Sc2AsS (space group #194)
functional: r2SCAN
states at the Fermi level: 0.47 per eV per atom